Computed values

Yb$_5$Pb$_3$ [P6$_3$/mcm, no. 193] by DFT (r2SCAN) → free-carrier plasma energy without interband screening 1.22 eV, lowest principal unscreened plasma frequency 1.02 eV, lowest bulk plasmon energy 11.56 eV, α$_s$ (opaque sample) 53 %, VLT (10 nm film) 27 %, hyperbolic bandwidth 0.00 eV